Computed values

formula & symmetry & functional & result \\
\hline
Ce1 O4 P1 & P6222 & r²SCAN+U & electron density of states mass 15 m_e; effective density of conduction states at 300 K 1.5e+21 per cm³; distance to the next conduction band of its spin 0.01 eV; distance to the conduction bottom of the other spin 0.06 eV; hole density of states mass 26 m_e; effective density of valence states at 300 K 3.3e+21 per cm³ \\
Al2 La3 O9 Ti1 & C2/m & r²SCAN+U & electron density of states mass 0.64 m_e; effective density of conduction states at 300 K 1.3e+19 per cm³; distance to the next conduction band of its spin 0.03 eV; hole mass 10 m_e; hole density of states mass 6.0 m_e; effective density of valence states at 300 K 3.6e+20 per cm³ \\
Fe3 Ni2 O24 P6 V1 & R3 & r²SCAN+U & electron density of states mass 19 m_e; effective density of conduction states at 300 K 2.1e+21 per cm³; distance to the next conduction band of its spin 0.14 eV; distance to the conduction bottom of the other spin 0.01 eV; hole mass 3.3 m_e; hole density of states mass 4.4 m_e \\
Cu1 F3 H1 & P21/c & r²SCAN & electron density of states mass 24 m_e; effective density of conduction states at 300 K 2.9e+21 per cm³; distance to the next conduction band of its spin 0.00 eV; hole mass 33 m_e; hole density of states mass 24 m_e; effective density of valence states at 300 K 2.9e+21 per cm³ \\
O9 P2 Sr2 V1 & Cc & r²SCAN+U & electron density of states mass 5.9 m_e; effective density of conduction states at 300 K 3.6e+20 per cm³; distance to the next conduction band of its spin 0.03 eV; distance to the conduction bottom of the other spin 0.82 eV; hole mass 6.5 m_e; hole density of states mass 9.1 m_e \\
Cs5FeO4 & P21/c & r²SCAN+U+rVV10 & electron density of states mass 0.54 m_e; effective density of conduction states at 300 K 9.8e+18 per cm³; distance to the next conduction band of its spin 0.20 eV; hole density of states mass 18 m_e; effective density of valence states at 300 K 2e+21 per cm³; distance to the next valence band of its spin 0.00 eV \\
Au1 Cs1 Mg1 S2 & Cmme & r²SCAN+rVV10 & electron density of states mass 0.43 m_e; effective density of conduction states at 300 K 7.1e+18 per cm³; distance to the next conduction band 0.52 eV; hole mass 0.57 m_e; hole density of states mass 1.6 m_e; effective density of valence states at 300 K 5.2e+19 per cm³ \\
Bi1 Ga1 O6 Sr2 & P21/c & r²SCAN & electron density of states mass 0.59 m_e; effective density of conduction states at 300 K 1.1e+19 per cm³; distance to the next conduction band 1.96 eV; hole mass 2.1 m_e; hole density of states mass 3.8 m_e; effective density of valence states at 300 K 1.8e+20 per cm³ \\
CsFePO4·6H2O & P1 & r²SCAN+U & electron density of states mass 0.33 m_e; effective density of conduction states at 300 K 4.7e+18 per cm³; distance to the next conduction band of its spin 0.22 eV; distance to the conduction bottom of the other spin 0.08 eV; hole density of states mass 23 m_e; effective density of valence states at 300 K 2.8e+21 per cm³ \\
Co1 Cs1 F6 Rh1 & Imma & r²SCAN+U & electron density of states mass 7.8 m_e; effective density of conduction states at 300 K 5.5e+20 per cm³; distance to the next conduction band of its spin 0.78 eV; hole mass 13 m_e; hole density of states mass 9.2 m_e; effective density of valence states at 300 K 7e+20 per cm³ \\
Cl4 Fe1 K1 & Pnna & r²SCAN+U+rVV10 & electron density of states mass 32 m_e; effective density of conduction states at 300 K 4.5e+21 per cm³; distance to the next conduction band of its spin 0.00 eV; hole mass 13 m_e; hole density of states mass 9.8 m_e; effective density of valence states at 300 K 7.7e+20 per cm³ \\
LaGaSe2 & Pm & r²SCAN+rVV10 & electron density of states mass 0.89 m_e; effective density of conduction states at 300 K 2.1e+19 per cm³; distance to the next conduction band 0.96 eV; hole mass 0.42 m_e; hole density of states mass 0.43 m_e; effective density of valence states at 300 K 7e+18 per cm³ \\